Computed values

m-hafnium oxide, Ca<sub>Hf</sub>–F<sub>i</sub> center by HSE06 hybrid DFT (remark: Ca_Hf–F_i can rearrange into a lower defect; F_i can rearrange into a lower defect) → binding energy (positive if they attract) (Ca_Hf(-2) + F_i(-1) → Ca_Hf–F_i(-3)) 0.12 eV